Simulation summary

| Crystal | Symmetry | Theory | Result |
|---|---|---|---|
| Ca6Fe2O | Fm-3m | GGA-PBEsol | unit-cell volume (Z = 4) 898.5 Å³ |
| PSBr3 | Pa-3 | r²SCAN+D4 | unit-cell volume 1246 Å³; number of atoms in the cell 40; volume per atom 31.16 Å³ |
| Fe13Ni3 | Amm2 | r²SCAN | unit-cell volume (32 atoms) 371.5 Å³ |
| VOBr2 | C2 | r²SCAN+rVV10 | unit-cell volume 338.4 Å³; number of atoms in the cell 16; volume per atom 21.15 Å³ |
| AgHV2O6 | R3 | GGA-PBEsol | unit-cell volume (hexagonal axes) 312.4 Å³; number of atoms in the cell 30 |
| Mg3HgS2Se2 | Cm | r²SCAN | unit-cell volume 402.1 Å³; number of formula units Z 2 |
| AlB2 | P6/mmm | r²SCAN | unit-cell volume (3 atoms) 25.29 Å³ |
| In6N5P | Cm | GFN1-xTB (tight binding) | unit-cell volume 452.7 Å³; number of atoms in the cell 24; volume per atom 18.86 Å³ |
| Rb2GeBr2F4 | I4/mmm | r²SCAN+rVV10 | unit-cell volume (Z = 2) 433.8 Å³ |
| Ag3CuIn2 | Pm | r²SCAN | unit-cell volume (6 atoms) 107.4 Å³; volume per atom 17.91 Å³ |
| AgInTe2 | I-42d | SevenNet-0 (machine-learned potential) | unit-cell volume 563.5 Å³; number of formula units Z 4 |
| SmRu2CP | Cmcm | r²SCAN | unit-cell volume (20 atoms) 298.2 Å³ |